Simulation summary

According to LDA, Ba2AgAs (#166) has an enthalpy of formation of -0.62 eV atom⁻¹.
At the r²SCAN+rVV10 level, Y3In3TiSe8 (#166) shows a B_0 of 36 GPa.
According to r2SCAN, ThHf2Fe9 (#160) has a B_0 of 134 GPa.
According to r2SCAN, ThB4O8 (C2/c) has an average self-force constant of Th of 264 N/m, an average self-force constant of B of 515 N/m and an average self-force constant of O of 396 N/m.
At the HSE06 level, the (001) surface of BaSO4 (Pnma) (ending in O over O and Ba, from the bulk band edges) shows a VBM depth below vacuum of 8.11 eV.
According to PBEsol, BaPtNiAl5 (Imm2) has a Debye temperature Θ_D from the average sound velocity of 372.8 K.
At the r2SCAN level, YScB4 (#71) shows a D(E_F) of 0.29 per eV per atom.
According to r²SCAN+rVV10, RbErO2(10-14) on top of NaTmS2(0001) has a work of separation per unit area of 0.694 J/m^2, a smallest cross-interface atomic separation of 2.18 Å and a dipole potential step across the interface of 0.655 eV.
According to r2SCAN, L21 Co2TiGa has an occupation n_4p per Ga atom of 2.8 and an occupied Ga 4p band center relative to the Fermi level of -3.75 eV.
At the r2SCAN level, Cs2SnAs2O6 (#164) shows a V_zz at the As nucleus of -25.5 ×10²¹ V/m², an As quadrupolar asymmetry parameter η_Q of 0.00, an As quadrupolar coupling magnitude of 192 MHz, a highest pure quadrupole resonance frequency of arsenic of 95.9 MHz, a V_zz at the O nucleus of 9.09 ×10²¹ V/m² and an O quadrupolar asymmetry parameter η_Q of 0.79.
At the DD-RSH-CAM level, the H interstitial (H_i) in monoclinic copper germanium sulfide shows a (-/+) level relative to the valence band maximum of 1.02 eV and a (-/+) level's depth below the conduction band minimum of 0.47 eV.
According to r2SCAN, SrBePF (P4/nmm) has a Be quadrupolar coupling magnitude of 0.024 MHz, a highest pure quadrupole resonance frequency of beryllium of 0.012 MHz, a V_zz at the P nucleus of -1.70 ×10²¹ V/m², a P quadrupolar asymmetry parameter η_Q of 0.00, a V_zz at the F nucleus of 2.29 ×10²¹ V/m² and a F quadrupolar asymmetry parameter η_Q of 0.00.
According to r2SCAN, the (010) surface of CoNiSi2 (P21) (no spin) has a surface energy of 1.48 J/m^2.
At the HSE06 + spin-orbit coupling level, mobile electrons in Na6Ge2S7 (#15) shows a thermoelectric power at 600 K and a carrier density of 1e+18 cm⁻³ of -458 μV K⁻¹, a thermoelectric power at 600 K and a carrier density of 1e+19 cm⁻³ of -263 μV K⁻¹ and a thermoelectric power at 600 K and a carrier density of 1e+20 cm⁻³ of -93 μV K⁻¹.
At the r2SCAN level, La2Ir4CuSn3 (#115) shows an occupation n_3d per Cu atom of 9.7, an occupied Cu 3d band center relative to the Fermi level of -2.65 eV, an occupation n_5s per Sn atom of 1.3, an occupied Sn 5s band center relative to the Fermi level of -8.22 eV, an occupation n_5p per Sn atom of 2.7 and an occupied Sn 5p band center relative to the Fermi level of -3.57 eV.
According to r²SCAN+rVV10, LiNpCl5 (#15) has a conduction-band effective mass along the [101] axis of 2.4 m_e.
According to PET-OMat-S (machine-learned potential), Fe3Co7 (#187) has an enthalpy of formation of 0.05 eV atom⁻¹.
According to r2SCAN, MnRuRhSi (#216) has an enthalpy of formation of -0.64 eV atom⁻¹.
According to LDA, Zr3Nb2Sn3 (#193) has a density of states within about 0.4 eV of the Fermi energy of 0.731 states/eV per atom.
At the r2SCAN level, KNa3WO5 (#12) (at 300 K) shows a median phonon MFP for thermal transport of 14 nm, a median group speed of heat-conducting phonon modes of 2.3 km/s and a κ-weighted median phonon relaxation time of 5.5 ps.
At the r²SCAN with HSE06 band edges level, a N atom occupying an O lattice site (N_O) in BaLa2PdO5 (#127) (site 8k at 0.36 0.86 0.24) shows a number of unpaired electrons per defect of charge +1 of 2, a number of unpaired electrons per defect of charge 0 of 1 and a number of unpaired electrons per defect of charge -1 of 0.00.
At the r²SCAN+rVV10 level, 2H-WTe2 (P63/mmc) shows a density-of-states mass of conduction electrons of 1.5 m_e, a conduction band effective density of states N_c at 300 K of 4.8e+19 per cm³, a CB1–CB2 separation of 0.53 eV, a m_h* of 0.69 m_e, a m_h* (DOS) of 1.2 m_e and a hole effective density of states (Nv) at 300 K of 3.3e+19 per cm³.
At the HSE06 level, the O–Ta complex (O_i–Ta_Zr) in monoclinic zirconia (remark: Ta_Zr–O_i(-2) is lower with its parts further apart; shallow levels aren't counted) shows a lowest stable charge state q_min of -2 e.
At the DD-RSH-CAM level, K on Ba's site in Ba3Bi2(PO4)4 (C2/c) (site 8f at 0.22 0.06 0.77) (remark: further charges may be stable) shows a (-/0) level relative to the valence band maximum of 2.13 eV and a (-/0) level's depth below the conduction band minimum of 5.27 eV.